First-principles data

- Ge3Zn2 (C2/m): PBEsol density of electronic states g(E) within roughly 0.2 eV on either side of the Fermi level 0.371 states/eV per atom
- ordered W0.75Mo0.25 (Fm-3m): r2SCAN unit-cell parameter a 6.328 Å, mass per unit volume 16.97 g/cm³, ⟨dNN⟩ 2.740 Å
- NaCd4P3 (R-3m), (0001) surface: r²SCAN+rVV10 (remark: may be polar) surface energy γ 0.61 J m⁻²
- Ga6As3P2Sb (Cm): LDA absorption edge at α = 10 μm⁻¹ 1.356 eV, power reflection coefficient at 589 nm 44.55 %, n(589 nm) 4.408, extinction coefficient at 589 nm 1.598, n(193 nm) 1.010, extinction coefficient at 193 nm 2.452
- Mo5Nb6Rh (Immm): r2SCAN Bader volume averaged over Nb sites 14.7 Å^3, Bader volume averaged over Mo sites 18.1 Å^3, Bader volume averaged over Rh sites 19.7 Å^3
- GeO6SrTe (P312), Sb_Te center: r²SCAN with HSE06 band edges (remark: further charges may be stable) zero-phonon energy for electron capture at a centre of charge 0 3.23 eV, Franck-Condon shift dFC for capture of an electron by a center of charge 0 1.31 eV, average phonon energy ⟨ħω⟩ for electron trapping at a defect of charge 0 54 meV, lower bound on the Huang–Rhys factor S for electron capture in charge state 0 24.5, classical electron capture barrier ΔEb (initial charge 0) 0.70 eV, vertical emission energy for radiative electron capture by the 0 state 1.92 eV
- AuLa2Mg4Rh (Amm2): r2SCAN Bader volume averaged over La sites 26.8 Å^3, Bader volume averaged over Mg sites 12.7 Å^3, Bader volume averaged over Rh sites 44.1 Å^3, Bader volume averaged over Au sites 43.1 Å^3
- Sr3PuRe2N8 (P-3m1): r2SCAN N 2p orbital occupancy per atom 4.1, band center ε_2p − E_VBM of occupied N states -3.00 eV
- Al4AsB2P5 (P3m1): HSE06 calculated minimum direct band gap 1.462 eV
- AlCCrV (P6_3mc): r2SCAN Bader volume averaged over V sites 10.3 Å^3, Bader volume averaged over Cr sites 11.0 Å^3, Bader volume averaged over Al sites 15.4 Å^3, Bader volume averaged over C sites 9.9 Å^3
- Ru3SiY2 (P6_3/mmc): r2SCAN main component Vzz of the EFG tensor at Si -2.01 ×10²¹ V/m², Si-site field-gradient asymmetry parameter 0.00
- ZrMnSn (P63/mmc): r2SCAN Fermi-level DOS projected onto Zr 4d orbitals (per eV per Zr atom) 1.11, Fermi-level DOS projected onto Mn 3d orbitals (per eV per Mn atom) 0.57, Fermi-level DOS projected onto Sn 5s orbitals (per eV per Sn atom) 0.009, Fermi-level DOS projected onto Sn 5p orbitals (per eV per Sn atom) 0.25